First-principles data

Formula, Symmetry, Functional, Remark, Total magnetic moment [μB per formula unit]
InBiRbCl₆, No. 216, r2SCAN, -, 0.00
MgCa₂Li₄Si₂N₆, No. 12, r2SCAN, -, 0.00
Cr₂AsBr₂I, No. 25, rev-vdW-DF2, another spin order may be lower, 6.0
NiFe₅O₈, No. 166, PBE, not the ground state; doubtful, 10.00
NiMn₂VP₂, No. 26, r2SCAN, -, 0.00
Cs2PaF7, C2/c, r2SCAN, -, 0.00
Ba2CoMnO6, Pmma, r2SCAN+U, -, 0.00
Co2NiAg, P4mm, AM05, another spin order may be lower, 3.72